{"compound": "body-centered cubic strontium", "method": "TPSS", "remark": "doubtful: it includes the strain energy of another functional's geometry", "energy relative to fcc [meV/atom]": 4.09}